DFT results

Compound  Space group  System  Theory  Remark  Result
Te2O3F2  P-1  holes  HSE06 with spin–orbit coupling  -  highest power factor over relaxation time (300 K) 22 ×10¹⁰ W/(m K² s); highest power factor over relaxation time (600 K) 33 ×10¹⁰ W/(m K² s); highest power factor over relaxation time (900 K) 35 ×10¹⁰ W/(m K² s)
Hf2TiNi4Sb4  I-42m  holes  HSE06 with spin–orbit coupling  -  highest power factor over relaxation time (300 K) 14 ×10¹⁰ W/(m K² s); highest power factor over relaxation time (600 K) 38 ×10¹⁰ W/(m K² s); highest power factor over relaxation time (900 K) 61 ×10¹⁰ W/(m K² s)
Y3GaO6  #36  conduction-band electrons  r2SCAN with spin–orbit coupling  -  highest power factor over relaxation time (300 K) 2.8 ×10¹⁰ W/(m K² s); highest power factor over relaxation time (600 K) 7.5 ×10¹⁰ W/(m K² s); highest power factor over relaxation time (900 K) 13 ×10¹⁰ W/(m K² s)
Sr3Al2As4  #15  p-type conduction  HSE06 with spin–orbit coupling  -  highest power factor over relaxation time (300 K) 3.3 ×10¹⁰ W/(m K² s); highest power factor over relaxation time (600 K) 8.4 ×10¹⁰ W/(m K² s); highest power factor over relaxation time (900 K) 14 ×10¹⁰ W/(m K² s)
CaGa2As2  #166  conduction-band electrons  r2SCAN with spin–orbit coupling  The undoped crystal's own electrons and holes change the coefficient by 10 μV/K or more up to 10¹⁸ per cm³ at 300 K, up to 10¹⁹ at 600 K and up to 10¹⁹ at 900 K, and the second set's often at heavier doping and lower temperature too. Those values hang on the gap, and on giving electrons and holes the same relaxation time. r2SCAN usually makes a gap too narrow. HSE06 gives these bands a gap of 0.38 eV  highest power factor over relaxation time (300 K) 16 ×10¹⁰ W/(m K² s); highest power factor over relaxation time (600 K) 45 ×10¹⁰ W/(m K² s); highest power factor over relaxation time (900 K) 80 ×10¹⁰ W/(m K² s)
K2PtH4  #136  p-type conduction  r2SCAN with spin–orbit coupling  The holes are so heavy that they may hop rather than move in bands, which the calculation assumes  highest power factor over relaxation time (300 K) 4.0 ×10¹⁰ W/(m K² s); highest power factor over relaxation time (600 K) 2.8 ×10¹⁰ W/(m K² s); highest power factor over relaxation time (900 K) 2.1 ×10¹⁰ W/(m K² s)
ZnPd2PtO6  #65  conduction-band electrons  r2SCAN with spin–orbit coupling  The undoped crystal's own electrons and holes change the coefficient by 10 μV/K or more up to 10²⁰ per cm³ at 300 K, up to 10²¹ at 600 K and up to 10²¹ at 900 K, and the second set's often at heavier doping and lower temperature too. Those values, of which some even have their sign reversed, hang on the overlap, and on giving electrons and holes the same relaxation time. r2SCAN can close a real gap  highest power factor over relaxation time (with a coefficient of at least 100 microvolt per K, 300 K) 11 ×10¹⁰ W/(m K² s)
TaPtGa  #216  p-type conduction  HSE06 with spin–orbit coupling  -  highest power factor over relaxation time (300 K) 24 ×10¹⁰ W/(m K² s); highest power factor over relaxation time (600 K) 65 ×10¹⁰ W/(m K² s); highest power factor over relaxation time (900 K) 110 ×10¹⁰ W/(m K² s)
MgHg2CdTe4  #121  conduction-band electrons  HSE06 with spin–orbit coupling  -  highest power factor over relaxation time (with a coefficient of at least 100 microvolt per K, 600 K) 3.0 ×10¹⁰ W/(m K² s); highest power factor over relaxation time (with a coefficient of at least 100 microvolt per K, 900 K) 5.8 ×10¹⁰ W/(m K² s)
LaY3S6  #11  p-type conduction  HSE06 with spin–orbit coupling  -  highest power factor over relaxation time (300 K) 4.2 ×10¹⁰ W/(m K² s); highest power factor over relaxation time (600 K) 8.8 ×10¹⁰ W/(m K² s); highest power factor over relaxation time (900 K) 12 ×10¹⁰ W/(m K² s)
double perovskite Ca2ScSbO6  -  conduction-band electrons  r2SCAN with spin–orbit coupling  -  highest power factor over relaxation time (300 K) 9.2 ×10¹⁰ W/(m K² s); highest power factor over relaxation time (600 K) 28 ×10¹⁰ W/(m K² s); highest power factor over relaxation time (900 K) 47 ×10¹⁰ W/(m K² s)
LaY3Sc4O12  #6  conduction-band electrons  HSE06 with spin–orbit coupling  -  highest power factor over relaxation time (300 K) 9.3 ×10¹⁰ W/(m K² s); highest power factor over relaxation time (600 K) 19 ×10¹⁰ W/(m K² s); highest power factor over relaxation time (900 K) 24 ×10¹⁰ W/(m K² s)
glaserite-type K3HoV2O8  -  p-type conduction  HSE06  -  highest power factor over relaxation time (300 K) 25 ×10¹⁰ W/(m K² s); highest power factor over relaxation time (600 K) 33 ×10¹⁰ W/(m K² s); highest power factor over relaxation time (900 K) 34 ×10¹⁰ W/(m K² s)
Y2ZnS4  #62  p-type conduction  r2SCAN with spin–orbit coupling  -  highest power factor over relaxation time (300 K) 7.2 ×10¹⁰ W/(m K² s)
SrTa2N4  #63  conduction-band electrons  HSE06 with spin–orbit coupling  -  highest power factor over relaxation time (300 K) 3.3 ×10¹⁰ W/(m K² s); highest power factor over relaxation time (600 K) 9.2 ×10¹⁰ W/(m K² s); highest power factor over relaxation time (900 K) 17 ×10¹⁰ W/(m K² s)
La2Ag2O2TeSe  #99  conduction-band electrons  HSE06 with spin–orbit coupling  -  highest power factor over relaxation time (300 K) 2.1 ×10¹⁰ W/(m K² s); highest power factor over relaxation time (600 K) 5.5 ×10¹⁰ W/(m K² s); highest power factor over relaxation time (900 K) 15 ×10¹⁰ W/(m K² s)
BaMg2O3  #71  p-type conduction  HSE06 with spin–orbit coupling  -  highest power factor over relaxation time (with a coefficient of at least 100 microvolt per K, 300 K) 5.6 ×10¹⁰ W/(m K² s)
CoAs2  #14  conduction-band electrons  HSE06 with spin–orbit coupling  -  highest power factor over relaxation time (300 K) 32 ×10¹⁰ W/(m K² s); highest power factor over relaxation time (600 K) 79 ×10¹⁰ W/(m K² s); highest power factor over relaxation time (900 K) 120 ×10¹⁰ W/(m K² s)
Ca4P2O  #139  p-type conduction  r2SCAN with spin–orbit coupling  -  highest power factor over relaxation time (300 K) 10 ×10¹⁰ W/(m K² s); highest power factor over relaxation time (600 K) 30 ×10¹⁰ W/(m K² s); highest power factor over relaxation time (900 K) 48 ×10¹⁰ W/(m K² s)
Mg2PdO4  Cmmm  electrons  HSE06 with spin–orbit coupling  -  highest power factor over relaxation time (300 K) 18 ×10¹⁰ W/(m K² s); highest power factor over relaxation time (600 K) 46 ×10¹⁰ W/(m K² s); highest power factor over relaxation time (900 K) 68 ×10¹⁰ W/(m K² s)
columbite-type SnO2  -  conduction-band electrons  r2SCAN with spin–orbit coupling  -  highest power factor over relaxation time (300 K) 1.9 ×10¹⁰ W/(m K² s); highest power factor over relaxation time (600 K) 5.2 ×10¹⁰ W/(m K² s); highest power factor over relaxation time (900 K) 9.4 ×10¹⁰ W/(m K² s)
SrYAgTe2S  #63  conduction-band electrons  HSE06 with spin–orbit coupling  -  highest power factor over relaxation time (300 K) 3.3 ×10¹⁰ W/(m K² s); highest power factor over relaxation time (600 K) 9.6 ×10¹⁰ W/(m K² s); highest power factor over relaxation time (900 K) 19 ×10¹⁰ W/(m K² s)
K3Ag3As2  R-3m  electrons  HSE06 with spin–orbit coupling  -  highest power factor over relaxation time (300 K) 9.6 ×10¹⁰ W/(m K² s); highest power factor over relaxation time (600 K) 32 ×10¹⁰ W/(m K² s); highest power factor over relaxation time (900 K) 56 ×10¹⁰ W/(m K² s)
Ba2GeS4  #11  conduction-band electrons  r2SCAN with spin–orbit coupling  -  highest power factor over relaxation time (300 K) 7.9 ×10¹⁰ W/(m K² s); highest power factor over relaxation time (600 K) 15 ×10¹⁰ W/(m K² s); highest power factor over relaxation time (900 K) 22 ×10¹⁰ W/(m K² s)
Ba2TeSe  #166  p-type conduction  HSE06 with spin–orbit coupling  -  highest power factor over relaxation time (with a coefficient of at least 100 microvolt per K, 300 K) 4.7 ×10¹⁰ W/(m K² s); highest power factor over relaxation time (with a coefficient of at least 100 microvolt per K, 600 K) 20 ×10¹⁰ W/(m K² s)
Cd2Sn2Sb3As  #5  conduction-band electrons  HSE06 with spin–orbit coupling  -  highest power factor over relaxation time (300 K) 0.76 ×10¹⁰ W/(m K² s); highest power factor over relaxation time (600 K) 4.6 ×10¹⁰ W/(m K² s); highest power factor over relaxation time (900 K) 13 ×10¹⁰ W/(m K² s)
Ba3Al4O9  #2  conduction-band electrons  r2SCAN with spin–orbit coupling  -  highest power factor over relaxation time (300 K) 2.8 ×10¹⁰ W/(m K² s); highest power factor over relaxation time (600 K) 7.4 ×10¹⁰ W/(m K² s); highest power factor over relaxation time (900 K) 12 ×10¹⁰ W/(m K² s)
CeSiO4  I41/amd  holes  HSE06 with spin–orbit coupling  -  highest power factor over relaxation time (300 K) 35 ×10¹⁰ W/(m K² s); highest power factor over relaxation time (600 K) 64 ×10¹⁰ W/(m K² s); highest power factor over relaxation time (900 K) 81 ×10¹⁰ W/(m K² s)
Pt5AlP  P4/mmm  electrons  HSE06 with spin–orbit coupling  -  highest power factor over relaxation time (300 K) 0.19 ×10¹⁰ W/(m K² s); highest power factor over relaxation time (600 K) 1.0 ×10¹⁰ W/(m K² s); highest power factor over relaxation time (900 K) 2.6 ×10¹⁰ W/(m K² s)
Hf3GeO8  I-42m  electrons  HSE06 with spin–orbit coupling  -  highest power factor over relaxation time (300 K) 26 ×10¹⁰ W/(m K² s); highest power factor over relaxation time (600 K) 52 ×10¹⁰ W/(m K² s); highest power factor over relaxation time (900 K) 60 ×10¹⁰ W/(m K² s)
Bi2AsS2  #12  conduction-band electrons  HSE06 with spin–orbit coupling  -  highest power factor over relaxation time (with a coefficient of at least 100 microvolt per K, 900 K) 27 ×10¹⁰ W/(m K² s)
YAg3Se3  #148  p-type conduction  HSE06 with spin–orbit coupling  -  highest power factor over relaxation time (300 K) 11 ×10¹⁰ W/(m K² s); highest power factor over relaxation time (600 K) 27 ×10¹⁰ W/(m K² s); highest power factor over relaxation time (900 K) 40 ×10¹⁰ W/(m K² s)